When Cs2FeGaS4 (C2, No. 5) (-3% isotropic strain within the (001) plane) is calculated with DFT (LDA), the distance from sulfur to the furthest atom in its first coordination sphere is 2.265 angstrom and the (001) out-of-plane strain is 1.264 %.